ordered Hf0.5Zr0.5S3 [Pm, #6] by r2SCAN+rVV10 -> unit cell volume (8 atoms) 165.4 Å³, volume per atom 20.68 Å³
sodium ozonide (NaO3) [Imm2, #44] by PBEsol -> unit cell volume 101.9 Å³, number of formula units Z 2
stannite-type copper cadmium tin selenide by BEEF-vdW -> unit cell volume 417.9 Å³, number of formula units Z 2
lutetium bismuthide (LuBi) [Pm-3m, #221] by rMS-RPBEl -> unit cell volume (2 atoms) 54.92 Å³
CuTi [P-6m2, #187] by MACE-MPA-0 (machine-learned potential) -> unit cell volume (Z = 1) 29.08 Å³, volume per atom 14.54 Å³
rhombohedral perovskite AlBiO3 by SevenNet-0 (machine-learned potential) -> unit cell volume (hexagonal axes) 340.2 Å³, number of formula units Z 6
rock-salt tin selenide by PBE -> unit cell volume (Z = 4) 222.3 Å³
CuNiCoW [Pmmm, #47] by r2SCAN -> unit cell volume 47.82 Å³, number of formula units Z 1, volume per atom 11.96 Å³
orthorhombic copper(II) sulfide by r2SCAN+rVV10 -> unit cell volume 395.8 Å³, number of atoms in the cell 24
PdV4 [Fmmm, #69] by PBEsol -> unit cell volume 265.5 Å³, number of atoms in the cell 20, volume per atom 13.28 Å³
Ti4AlC2P [P-6m2] by r2SCAN -> unit cell volume (Z = 1) 106.1 Å³
RuYCsH6 [F-43m, #216] by N12 -> unit cell volume 445.6 Å³, number of formula units Z 4
GaMnGd3S7 [P63, #173] by PBE+U -> unit cell volume 513.8 Å³, number of atoms in the cell 24, volume per atom 21.41 Å³
PtAsS4 [C2/m, #12] by r2SCAN+rVV10 -> unit cell volume 238.8 Å³, number of formula units Z 2, volume per atom 19.90 Å³
antimony telluroiodide (SbTeI) [C2/m, #12] by PBE0 -> unit cell volume 458.5 Å³, number of formula units Z 4, volume per atom 38.21 Å³
Ti4NiGaN2 [P-6m2] by r2SCAN -> unit cell volume (Z = 1) 98.72 Å³, volume per atom 12.34 Å³
Pd2PtSc [P4/mmm, #123] by HSEsol+SOC -> unit cell volume 61.02 Å³, number of atoms in the cell 4
AlPt12Y3 [P4/mmm, #123] by r2SCAN -> unit cell volume 265.3 Å³, number of atoms in the cell 16, volume per atom 16.58 Å³
NbAg3S4 [P-43m, #215] by r2SCAN -> unit cell volume 221.9 Å³, number of atoms in the cell 8, volume per atom 27.73 Å³
Ba2TeO [P4/mmm, #123] by r2SCAN -> unit cell volume 139.6 Å³, number of formula units Z 1
C14H14N4S6 [P-1, #2] by rVV10 -> unit cell volume 436.3 Å³, number of atoms in the cell 38, volume per atom 11.48 Å³
Mg2Pb [Fm-3m] by PW91 -> unit cell volume 332.3 Å³, number of atoms in the cell 12
MoMnGaC [P-3m1] by HISS (remark: doubtful) -> unit cell volume (Z = 2) 102.5 Å³
AlCuSTe [Cc, #9] by PBEsol -> unit cell volume (16 atoms) 353.6 Å³, volume per atom 22.10 Å³
Li9Cu4Cl7 [P4/mmm] by optB86b-vdW -> unit cell volume (Z = 1) 320.2 Å³
ZnCd2MgS4 [P3m1, #156] by MACE-MPA-0 (machine-learned potential) -> unit cell volume 191.8 Å³, number of formula units Z 1
AlRu3W2 [P4/mmm, #123] by mBEEF -> unit cell volume (Z = 1) 83.68 Å³
Sn6Ru3CoZr6 [P-6, #174] by PBEsol -> unit cell volume 309.7 Å³, number of formula units Z 1
W3GeSi5 [Cm, #8] by PBEsol -> unit cell volume 245.4 Å³, number of atoms in the cell 18
WZrSi [Ima2, #46] by WC -> unit cell volume 196.6 Å³, number of atoms in the cell 12
AlMnTa [Imma, #74] by r2SCAN -> unit cell volume 179.3 Å³, number of formula units Z 4
Al3Ru [P42/mnm, #136] by r2SCAN -> unit cell volume 276.2 Å³, number of formula units Z 4, volume per atom 17.26 Å³